Calculated properties

AlNi6Mn5 [Immm] | r2SCAN meta-GGA (remark: another spin order may be lower) | magnetic moment: 24.11 μB per formula unit
CsSb2Se4 [P-1] | r²SCAN+rVV10 | magnetic moment: 0.00 μB per formula unit
Cr2GaNaO4 [P3m1] | r²SCAN+U (remark: the magnetic order is undecided) | magnetic moment: 0.00 μB per formula unit
CuMoO4 (cupric molybdate) [P2/c] | AM05 | magnetic moment: 0.00 μB per formula unit